Simulation summary

## CaMg4Se5 [I4/m]
r²SCAN results
conventional cell volume: 433.2 Å³
number of atoms in the cell: 20

## InAlSe3 [R32]
DFT-LDA results
conventional cell volume (hexagonal axes): 673.7 Å³
number of atoms in the cell: 30
volume per atom: 22.46 Å³

## Y5RhPd4 [P4/mmm]
GGA-PBEsol results
conventional cell volume: 204.8 Å³
number of atoms in the cell: 10
volume per atom: 20.48 Å³

## ZrNi4Pd [F-43m]
r²SCAN results
conventional cell volume (24 atoms): 305.5 Å³

## Rh2Pt5 [C2/m]
r²SCAN results
conventional cell volume (Z = 2): 209.4 Å³

## Ba2SrLa4O9 [R3]
PBEsol+D3 results
conventional cell volume (hexagonal axes): 897.7 Å³
number of formula units Z: 3

## Zr6ZnGa [Pm-3]
r²SCAN results
conventional cell volume (8 atoms): 165.8 Å³
volume per atom: 20.72 Å³

## NiCuAl [P3m1]
PET-OMat-S (machine-learned potential) results
conventional cell volume: 74.27 Å³
number of formula units Z: 2
volume per atom: 12.38 Å³

## Na3Bi [P-3c1]
GGA-PBEsol results
conventional cell volume: 732.6 Å³
number of formula units Z: 6
volume per atom: 30.52 Å³

## spinel ZnSc2S4
r2SCANh results
conventional cell volume (Z = 8): 1154 Å³

## Ta7Si [C2/m]
r²SCAN results
conventional cell volume: 560.6 Å³
number of formula units Z: 4
volume per atom: 17.52 Å³

## Co3PO7 [R3m]
SevenNet-0 (machine-learned potential) results
remark: not the ground state
conventional cell volume (hexagonal axes): 386.3 Å³
number of formula units Z: 3
volume per atom: 11.71 Å³

## Ti6RuPd [Pm-3]
r²SCAN results
conventional cell volume (Z = 1): 126.4 Å³

## zinc-blende ScN
GGA-PBEsol results
conventional cell volume (Z = 4): 113.5 Å³

## Mg3AuCu2 [P-3m1]
r²SCAN results
conventional cell volume: 95.87 Å³
number of atoms in the cell: 6

## FeCo2Ga4 [I4/mmm]
HSE results
remark: doubtful
conventional cell volume: 188.2 Å³
number of atoms in the cell: 14

## CsTeSe3 [P2_1/c]
r2SCAN+rVV10 results
conventional cell volume: 671.8 Å³
number of atoms in the cell: 20

## Zr2TiPt [P4/mmm]
EAM (force field) results
conventional cell volume: 79.66 Å³
number of atoms in the cell: 4
volume per atom: 19.91 Å³

## Ba2SrLaRuZnO8 [Amm2]
GGA-PBEsol results
conventional cell volume: 405.5 Å³
number of formula units Z: 2

## Ca3SSe2 [P-3m1]
MS2 results
conventional cell volume (6 atoms): 150.6 Å³
volume per atom: 25.10 Å³

## Pt2CuAl [I4/mmm]
optPBE-vdW results
conventional cell volume: 114.4 Å³
number of atoms in the cell: 8

## MnNiRuGa [F-43m]
r2SCAN+rVV10 results
conventional cell volume: 202.1 Å³
number of atoms in the cell: 16
volume per atom: 12.63 Å³

## PtAu [P-6m2]
r2SCAN+rVV10 results
conventional cell volume: 32.30 Å³
number of formula units Z: 1

## MnNi2Zn [Fm-3m]
r2SCAN+rVV10 results
conventional cell volume (16 atoms): 188.0 Å³

## MnPSe3 [R-3]
RPBE results
remark: it relaxed far from the starting structure
conventional cell volume (hexagonal axes, 30 atoms): 952.2 Å³

## RbCaSbBr6 [P312]
GGA-PBEsol results
conventional cell volume: 346.6 Å³
number of formula units Z: 1

## PbTaCSn [P3m1]
GGA-PBE results
conventional cell volume: 88.34 Å³
number of atoms in the cell: 4

## YPd3S4 [Pm-3n]
r2SCAN+rVV10 results
conventional cell volume: 293.6 Å³
number of atoms in the cell: 16
volume per atom: 18.35 Å³

## InGaAlSb3 [P3m1]
GGA-PBEsol results
conventional cell volume: 185.0 Å³
number of atoms in the cell: 6
volume per atom: 30.83 Å³

## zinc-blende CdS
Stillinger-Weber (force field) results
conventional cell volume (8 atoms): 198.7 Å³

## PtB [Cmcm]
HISS results
conventional cell volume (Z = 4): 84.19 Å³

## BaZnAl3 [I4mm]
r2SCAN+SOC results
conventional cell volume: 227.0 Å³
number of formula units Z: 2